First-principles data

Compound  Symmetry  Theory  Result
tetragonal Li2VO(SO4)2  I4cm  r2SCAN+U  unit cell volume 677.6 Å³; number of atoms in the cell 56
monoclinic CoAuSn4  C2/m  rev-vdW-DF2  unit cell volume (Z = 2) 266.8 Å³